Computed values

DFT (r2SCAN) predicts that Sc<sub>4</sub>SiSe<sub>3</sub> (space group I4/mmm) has a constant-volume heat capacity at 50 K of 43.2 J/(mol K), a constant-volume heat capacity at 100 K of 114.4 J/(mol K), a constant-volume heat capacity at 200 K of 169.6 J/(mol K), a constant-volume heat capacity at 298 K of 184.8 J/(mol K), a constant-volume heat capacity at 600 K of 196.0 J/(mol K) and a constant-volume heat capacity at 1000 K of 198.4 J/(mol K). PBEsol+DMFT predicts that D022 niobium trialuminide (NbAl3) (biaxial ε<sub>∥</sub> = -0.8%, (110) plane) has a Sommerfeld constant of 1.592 mJ/(mol K²). DFT (r2SCAN) gives Ba4PdAu3 (space group Pmm2) an energy above the hull (EAH) of 4 meV per atom, a cohesive energy of 3.55 eV per atom, a N(E<sub>F</sub>) of 0.69 per eV per atom, an unrenormalised electronic heat capacity coefficient of 12.96 mJ/(mol K²), a crystal density of 7.85 g cm⁻³ and a heat of formation with spin-orbit effects included of -0.729 eV per atom. DFT (r2SCAN) gives copper(I) phosphate (Cu<sub>3</sub>PO<sub>4</sub>) (space group P-43m) an energy above the hull (EAH) of 172 meV per atom, a cohesive energy of 4.49 eV per atom, a N(E<sub>F</sub>) of 0.11 per eV per atom, an unrenormalised electronic heat capacity coefficient of 2.00 mJ/(mol K²) and a crystal density of 5.31 g cm⁻³. DFT (r2SCAN) gives CrCo<sub>3</sub>Ir<sub>12</sub> (space group P4/mmm) an energy above the hull (EAH) of 40 meV per atom, a cohesive energy of 6.48 eV per atom, a N(E<sub>F</sub>) of 0.90 per eV per atom, an unrenormalised electronic heat capacity coefficient of 34.1 mJ/(mol K²), a crystal density of 19.36 g cm⁻³ and a heat of formation with spin-orbit effects included of -0.037 eV per atom. r²SCAN, harmonic, at constant volume gives Be<sub>2</sub>GeSiN<sub>4</sub> (space group I-42m) a harmonic heat capacity C<sub>V</sub> at 298 K (r2SCAN) of 107.2 J/(mol K). DFT (r2SCAN) predicts that ZrTi2Sn (space group Cmcm) has an energy above the hull (EAH) of 0.0 meV per atom, a cohesive energy of 4.99 eV per atom, a N(E<sub>F</sub>) of 0.52 per eV per atom, an unrenormalised electronic heat capacity coefficient of 4.88 mJ/(mol K²), a crystal density of 6.31 g cm⁻³ and a heat of formation with spin-orbit effects included of -0.416 eV per atom. DFT (r2SCAN) predicts that Sc<sub>2</sub>GeS<sub>4</sub> (space group Pnma) has a phonon entropy at 50 K of 20.3 J/(mol K), a phonon entropy at 100 K of 63.7 J/(mol K), a phonon entropy at 200 K of 147.0 J/(mol K), a phonon entropy at 298 K of 207.2 J/(mol K), a phonon entropy at 600 K of 323.4 J/(mol K) and a phonon entropy at 1000 K of 410.9 J/(mol K). PBEsol+DMFT gives Ta<sub>2</sub>Pd<sub>2</sub>GeSi (space group Pmc2<sub>1</sub>) a Sommerfeld constant of 7.740 mJ/(mol K²). PBEsol+DMFT gives VW<sub>3</sub>CN<sub>3</sub> (space group P3m1) a Sommerfeld constant of 8.528 mJ/(mol K²). PBEsol+DMFT predicts that MgNiGa (space group I4mm) has a Sommerfeld constant of 2.748 mJ/(mol K²). r²SCAN+rVV10 predicts that AgIn<sub>2</sub>SbTe<sub>2</sub> (space group Cmc2<sub>1</sub>) has a constant-volume heat capacity at 50 K of 79.8 J/(mol K), a constant-volume heat capacity at 100 K of 121.8 J/(mol K), a constant-volume heat capacity at 200 K of 141.6 J/(mol K), a constant-volume heat capacity at 298 K of 145.8 J/(mol K), a constant-volume heat capacity at 600 K of 148.8 J/(mol K) and a constant-volume heat capacity at 1000 K of 149.4 J/(mol K). r²SCAN, harmonic predicts that In<sub>6</sub>WO<sub>12</sub> (space group R-3) has a DFT (r2SCAN) vibrational entropy at T = 298 K of 405 J/(mol K), a highest Γ-point phonon frequency without LO-TO splitting (r2SCAN) of 819 cm⁻¹, a largest imaginary phonon frequency (r2SCAN, given as negative, 0 if none) of 0 cm⁻¹, a minimum optical phonon frequency at q = 0 (r2SCAN, imaginary given as negative) of 92 cm⁻¹, a mode-averaged phonon frequency ω<sub>avg</sub> from the r2SCAN meta-GGA of 335 cm⁻¹ and a zero-point energy E<sub>ZP</sub> from r2SCAN phonons of 62.3 meV per atom. r²SCAN+rVV10 predicts that La5Bi4Se (space group Immm) has an energy above the hull (EAH) of 12 meV per atom, a cohesive energy of 4.89 eV per atom, a N(E<sub>F</sub>) of 0.30 per eV per atom, an unrenormalised electronic heat capacity coefficient of 7.1 mJ/(mol K²), a crystal density of 7.70 g cm⁻³ and a heat of formation with spin-orbit effects included of -1.476 eV per atom. PBEsol+DMFT predicts that MnCoFe<sub>2</sub>Al<sub>8</sub> (space group P4/mmm) ((1,1) superlattice) has a Sommerfeld constant of 49.75 mJ/(mol K²). a learned potential, harmonic, at constant volume, on a structure that the potential relaxed and DFT didn't predicts that Hf2BTe (space group P63/mmc) has a MLIP harmonic C<sub>V</sub>(298 K) of 86.8 J/(mol K). DFT (r2SCAN) predicts that ScW<sub>2</sub>Al<sub>4</sub> (space group I4/mmm) has an energy above the hull (EAH) of 18 meV per atom, a cohesive energy of 5.20 eV per atom, a N(E<sub>F</sub>) of 0.41 per eV per atom, an unrenormalised electronic heat capacity coefficient of 6.86 mJ/(mol K²), a crystal density of 7.49 g cm⁻³ and a heat of formation with spin-orbit effects included of -0.291 eV per atom. DFT (r2SCAN) gives ZrVZn<sub>4</sub> (space group F-43m) an energy above the hull (EAH) of 0.0 meV per atom, a cohesive energy of 2.97 eV per atom, a N(E<sub>F</sub>) of 0.36 per eV per atom, an unrenormalised electronic heat capacity coefficient of 5.04 mJ/(mol K²) and a crystal density of 7.30 g cm⁻³. DFT (r2SCAN) gives Ga<sub>3</sub>P<sub>2</sub>Sb (space group Imm2) a lowest zone-centre optic mode frequency (negative when imaginary) of 71.78 cm⁻¹, an isotropically averaged linear thermal expansion coefficient (TEC) at room temperature of 5.810 ×10⁻⁶ K⁻¹, a macroscopic Grüneisen parameter at room temperature of 0.785, a heat capacity at constant pressure (300 K) of 135.60 J/(mol K) and an entropy at 298.15 K of 177.90 J/(mol K). DFT (r2SCAN) gives VNi<sub>5</sub>Rh<sub>6</sub> (space group Immm) an energy above the hull (EAH) of 51 meV per atom, a cohesive energy of 5.14 eV per atom, a N(E<sub>F</sub>) of 0.98 per eV per atom, an unrenormalised electronic heat capacity coefficient of 27.7 mJ/(mol K²) and a crystal density of 10.63 g cm⁻³. r²SCAN, harmonic gives Sc<sub>3</sub>Se<sub>4</sub> (space group Cmmm) a ratio of the frequencies just above and just below the lowest phonon gap in r2SCAN (1 for a gapless spectrum) of 1, a zero-point energy E<sub>ZP</sub> from r2SCAN phonons of 31.1 meV per atom and a DFT (r2SCAN) vibrational entropy at T = 298 K of 229.6 J/(mol K). PBEsol+DMFT gives Fe<sub>2</sub>RuCo<sub>3</sub>Ga<sub>6</sub> (space group C2/m) (remark: doubtful: the result may owe much to the strain of another method's geometry) a Sommerfeld constant of 47.16 mJ/(mol K²). DFT (r2SCAN) gives Ti<sub>2</sub>PtCuGa<sub>2</sub> (space group P-6m2) an energy above the hull (EAH) of 21 meV per atom, a cohesive energy of 4.73 eV per atom, a N(E<sub>F</sub>) of 0.41 per eV per atom, an unrenormalised electronic heat capacity coefficient of 5.76 mJ/(mol K²), a crystal density of 9.12 g cm⁻³ and a heat of formation with spin-orbit effects included of -0.621 eV per atom. DFT (r2SCAN) gives PdTi<sub>4</sub>Se<sub>8</sub> (space group R-3m) an energy above the hull (EAH) of 76 meV per atom, a cohesive energy of 4.44 eV per atom, a N(E<sub>F</sub>) of 0.44 per eV per atom, an unrenormalised electronic heat capacity coefficient of 13.4 mJ/(mol K²) and a crystal density of 5.35 g cm⁻³.